Calculated properties

Br8In2SrU (P-1) by r2SCAN+U => per-atom electron population of the occupied In(5s) states 1.9, VBM-referenced center of mass of the occupied In 5s partial DOS -2.12 eV, per-atom electron population of the occupied In(5p) states 0.8, per-atom electron population of the occupied U(6d) states 2.2, per-atom electron population of the occupied U(5f) states 2.8, VBM-referenced center of mass of the occupied U 5f partial DOS -1.16 eV
B2FeMn2 (P4/mbm) by r2SCAN meta-GGA => DOS(E_F) 0.52 per eV per atom
AgCuNi12Zn2 (Cmmm) by r2SCAN meta-GGA => cell volume per atom 11.3 Å3/atom
Cs2LaCu3F12 (R-3m) by HSE06 hybrid DFT => computed bandgap energy 0.00 eV
AcK3Pr2Se6 (C2/m) by r2SCAN+rVV10 (remark: 4f levels left out) => E above hull 4 meV per atom, ρ_calc 4.76 g/cm3, formation energy with SOC -2.038 eV per atom
AgAl5 (P2/m) by EAM (force field) (remark: without LO-TO splitting) => maximum zone-center phonon frequency (no LO-TO splitting) 284 1/cm
B2Fe5Si (I4/mcm) by r2SCAN meta-GGA => cell volume per atom 9.9 Å3/atom
Li8N2Se (I41md), O on N's site, in the growth that favours it most by r2SCAN with HSE06 band edges (remark: further charges may be stable) => defect formation energy ΔH_D,q (q = -1, E_F = E_V) 5.41 eV
calcite-type BGaO3, -0.8% uniaxial strain along [0001] by DFT (PBEsol) => total energy per atom referenced to zero strain 0.481 meV per atom, uniaxial stress (tension positive) -1.874 GPa
CuV (Pm-3m) by RPA@PBEsol (remark: doubtful: it includes the strain energy of another functional's geometry) => E_f 0.23 eV per atom
Ca6Mg5Sr (Cmmm) by r2SCAN meta-GGA => unscreened Drude plasma frequency ħω_p 3.26 eV, smallest eigenvalue of the unscreened plasma frequency tensor 2.96 eV, energy of the lowest-lying plasmon 9.24 eV, plasmonic FOM (−Re ε/Im ε) at 633 nm 1.3, solar energy absorption of an opaque layer 27 %, daylight transmission at 10 nm thickness 49 %
Co2Sc3Zr (Pmc21) by r2SCAN meta-GGA => R at λ = 450 nm 53 %, R at λ = 550 nm 51 %, R at λ = 633 nm 52 %, R at λ = 650 nm 52 %
Ti4Fe4Co3IrIn4 (P-43m) by DFT (PBEsol) => D(E) averaged from about 0.4 eV below to about 0.4 eV above E_F 0.530 states/eV per atom, energy of mixing ΔE_mix (reference states: TiFeIrIn and TiFeCoIn, both in space group F-43m) 3.216 meV per atom
LaMg2MnN4 (Pmn21) by r2SCAN meta-GGA => C11 183 GPa, C12 111 GPa, C13 108 GPa, C22 147 GPa, C23 72.5 GPa, C33 222 GPa
Cs8PI5 (I-4) by r2SCAN+rVV10 => electric field gradient V_zz at P -0.122 ×10²¹ V/m², quadrupole asymmetry parameter for phosphorus 0.00
CaMnC2O6 (R-3), Fe substituting for Mn, 1 in 4 by BEEF-vdW (remark: doubtful: it includes the strain energy of another functional's geometry) => energy of substitution 1.61 eV
K2SnTe4Zr (P2/c) by r2SCAN+rVV10 => ρ_calc 4.88 g/cm3, decomposition energy (negative if stable) -23 meV per atom, cohesive energy E_c 3.67 eV per atom
BiCrO6W (P42nm) by r2SCAN+U shifted to the HSE06 gap => refractive index extrapolated to infinite wavelength 2.51, high-frequency dielectric constant 6.30, index of refraction n for 589 nm light 2.70, Δn (long-wavelength limit) 0.108, birefringence value (Δn) at λ = 589 nm 0.112, Abbe number V_d 8.8
melt-quenched amorphous aluminum yttrium silicon boron oxynitride (Al0.47Y0.26Si0.14B0.13O0.92N0.433) by r2SCAN+rVV10 (remark: a learned potential made the glass) => dielectric constant (electronic part) 3.53, static dielectric constant ε_0 11.4
AgCl3Na2 (P-3m1) by PBEsol0 => softest optical mode frequency at q = 0 (negative if unstable) 67.60 1/cm
MgTe2Zn (P-4m2), N_{Te} center, in the growth that favours it most by r2SCAN+rVV10 with HSE06 band edges (remark: further charges may be stable) => defect formation energy ΔH_D,q (q = 0, E_F = E_V) 2.60 eV, defect formation energy ΔH_D,q (q = -1, E_F = E_V) 2.84 eV
Ca5LaAg4Ga2 (P4/mmm), middle pair by r2SCAN meta-GGA => D(E) averaged from about 0.4 eV below to about 0.4 eV above E_F 0.649 states/eV per atom
SrGa2Te4 (I422) by r2SCAN and r2SCAN+rVV10 => largest electro-optic tensor element r_ij 0.50 pm/V, largest EO figure of merit n³r 13.2 pm/V, maximum electro-optic figure of merit n³r/ε (ε along the field) 1.17 pm/V
Cs4AmO4 (C2/m) by r2SCAN shifted to the HSE06 gap => computed optical absorption onset relative to E_g 0.01 eV, direct optical absorption onset E_onset at 10 μm⁻¹ 3.56 eV, 589 nm absorption coefficient due to k-conserving transitions 1.1 per μm, ideal PCE at 0.5 μm absorber thickness (direct transitions only) 21.7 %